Computed values

formula, symmetry, system, observed, functional, remark, result
ordered ZnSe0.25S0.75, #215, "substitutional Mn on the Zn site (Mn(Zn)), in the growth regime where the defect forms most readily", -, r2SCAN with HSE06 band edges, -, E_form at the VBM (q = -1) 3.94 eV
ErNbO4, C2/c, -, -, DFT (r2SCAN), -, hole effective mass mh* at 22° from the (100) normal 1.3 m0; hole effective mass at 22° from the c axis 2.4 m0; hole effective mass along b 7.8 m0
ScCuZn3, #11, -, -, DFT (r2SCAN), -, hyperbolic window width 0.00 eV; mean interband ε″ (800–2500 nm) 48
Sr2PdAu3Zn4, #115, -, -, DFT (r2SCAN), -, "4d orbital population per Pd atom (occupied states) 9.7; palladium 4d band centre (filled states only, Fermi level at zero) -2.80 eV; 5d orbital population per Au atom (occupied states) 9.8; gold 5d band centre (filled states only, Fermi level at zero) -4.94 eV; 3d orbital population per Zn atom (occupied states) 10; zinc 3d band centre (filled states only, Fermi level at zero) -7.49 eV"
MnPd6In, #107, -, -, DFT (r2SCAN), -, Mn–Pd nearest-neighbor distance 2.74 Å; dNN(Pd–Pd) 2.75 Å; Pd–In nearest-neighbor distance 2.81 Å
rock salt-structured NaCl (001)/Cu (001) interface, -, -, -, r2SCAN+rVV10 with HSE06 band edges, -, n-SBH 2.82 eV
ZrTi4Sn3O16, #7, (411)-oriented surface, -, DFT (r2SCAN), -, surface energy γ 1.24 J m-2
K4Au6S5, P-62c, -, -, r2SCAN+rVV10, -, shear modulus 9 GPa; modulus of elasticity 25 GPa
Na4ScRh3O8, #166, -, -, r2SCAN shifted to the HSE06 gap, -, long-wavelength index of refraction 2.17; clamped-ion dielectric permittivity ε(∞) 4.72; RI at 589 nm 2.26; Δn(λ → ∞) 0.247; birefringence Δn at 589 nm 0.288; constringence 18
CaZrSi2O7, #5, -, -, DFT (r2SCAN), -, effective longitudinal optical phonon frequency 70 meV
MgCrP4O12, #15, -, -, r2SCAN+U, -, 3d orbital population per Cr atom (occupied states) 4.3; band center ε_3d − E_VBM of occupied Cr states -1.97 eV; 3p orbital population per P atom (occupied states) 0.9; band center ε_3p − E_VBM of occupied P states -8.25 eV; 2p orbital population per O atom (occupied states) 4.8; band center ε_2p − E_VBM of occupied O states -6.14 eV
Li2FeSiO4, #14, -, -, r2SCAN+U shifted to the HSE06 gap, -, 589 nm refractive index along an indicatrix axis inclined at 18° to a 1.71; index of refraction at 589 nm for light polarized 58° from the c-axis 1.72; refractive index along the b axis at 589 nm 1.72
CaGa2As2O7, R32, holes, -, HSE06 with spin–orbit coupling, -, 600 K Seebeck coefficient when doped to 1e+18 carriers per cubic centimeter 812 uV/K; 600 K Seebeck coefficient when doped to 1e+19 carriers per cubic centimeter 614 uV/K; 600 K Seebeck coefficient when doped to 1e+20 carriers per cubic centimeter 416 uV/K; 600 K Seebeck coefficient when doped to 1e+21 carriers per cubic centimeter 219 uV/K
SnP2N4, #35, -, -, r2SCAN shifted to the HSE06 gap, -, long-wavelength index of refraction 2.21; clamped-ion dielectric permittivity ε(∞) 4.86; RI at 589 nm 2.29; Δn(λ → ∞) 0.037; birefringence Δn at 589 nm 0.048; constringence 18
CdZnSn2Sb4, I-4, -, -, r2SCAN+rVV10, -, convex hull distance ΔE_hull 4 meV atom⁻¹; atomisation energy per atom 2.70 eV/atom; mass per unit volume 5.73 g/cm³; E_form (SOC) -0.064 eV/atom
La2RhAu3Sn4, #115, -, -, DFT (r2SCAN), -, La 5d PDOS at EF (states/eV/La atom) 0.79; La 4f PDOS at EF (states/eV/La atom) 0.11; Rh 4d PDOS at EF (states/eV/Rh atom) 0.88; Au 5d PDOS at EF (states/eV/Au atom) 0.10; Sn 5s PDOS at EF (states/eV/Sn atom) 0.066; Sn 5p PDOS at EF (states/eV/Sn atom) 0.36
"In0.875Ga0.125As0.4375P0.5625/InP heterostructure, strained to InP (001)", -, -, -, HSE06 with spin–orbit coupling, -, conduction-band edge of InP above that of In0.875Ga0.125As0.4375P0.5625 0.197 eV; valence-band edge of In0.875Ga0.125As0.4375P0.5625 above that of InP 0.248 eV; theoretical energy gap of In0.875Ga0.125As0.4375P0.5625 0.939 eV; theoretical energy gap of InP 1.38 eV
Sr2Pd2Au, #71, -, -, DFT (r2SCAN), "metallic, and in good metals electrons carry most of the heat", K/μ 2.76; longitudinal wave speed cL 3.49 km/s; shear-wave speed cs 1.73 km/s; average sound velocity 1.94 km/s; Debye temperature 200 K; glass limit of κ_lat 0.46 W/m-K
RhTe, #14, -, -, DFT (r2SCAN), -, bulk modulus 110 GPa
PdPO4·H2O, C2/c, -, -, DFT (r2SCAN), -, average spin moment per Pd atom including induced moments 1 Bohr magnetons
La4NiBi2, I4/mmm, -, -, r2SCAN+rVV10, -, ε2^inter(0.5 eV) 50; ε2^inter(0.75 eV) 28; ε2^inter(1 eV) 22; ε2^inter(1.25 eV) 13; ε2^inter(1.5 eV) 9.1; ε2^inter(2 eV) 13
Tl3Fe2PaO6, #164, -, -, r2SCAN+U, -, "unsigned on-site spin magnetic moment (Fe, w/ SOC) 3.29 Bohr magnetons"
SrPd6Sn4, #187, -, -, DFT (r2SCAN), -, electronic density of states N(EF) with SO coupling 0.36 per eV per atom
LiAcPt2In, I-4m2, -, -, DFT (r2SCAN), -, hyperbolic window width 0.00 eV; mean interband ε″ (800–2500 nm) 45
CuAu-ordered CuAlSe2, -, at a temperature of 300 K, -, r2SCAN+rVV10, -, κ-weighted median phonon group velocity for transport along the least conductive direction 1.3 km/s; median lifetime of phonons carrying heat along the worst-conducting direction 40 ps
Y2Pt4ZnGe3, #115, -, -, DFT (r2SCAN), -, color coordinate L* 73; colour parameter a* 5; CIE 1976 b* coordinate 5; colour coordinate C* (CIELAB) 7
C4H6Cl2N2OV, #2, -, -, r2SCAN+rVV10, -, unsigned quadrupole coupling constant (QCC) of O 2.30 MHz; position of the highest-frequency peak in the oxygen NQR spectrum 0.657 MHz
C14H14O2Se, P-1, -, -, r2SCAN+rVV10 shifted to the HSE06 gap, -, long-wavelength index of refraction 1.83; clamped-ion dielectric permittivity ε(∞) 3.33; RI at 589 nm 1.90; Δn(λ → ∞) 0.444; birefringence Δn at 589 nm 0.564; constringence 13
ZnBe3O4, #121, -, -, DFT (r2SCAN), -, bulk modulus 202 GPa
CuGa2O4, #141, -, "CuGa2O4 (spinel, Fd-3m): density = 6.17 g/cm³ (X-ray density)", DFT (r2SCAN), -, convex hull distance ΔE_hull 73 meV atom⁻¹; atomisation energy per atom 4.63 eV/atom; mass per unit volume 6.21 g/cm³
CuAg5Sn2, #6, -, -, PET-OMat-S (machine-learned potential), without LO-TO splitting, top zone-centre optical mode 147 cm⁻¹
HfTiCo2Ir2Zn2, #115, -, -, DFT (r2SCAN), -, D(EF) 0.30 per eV per atom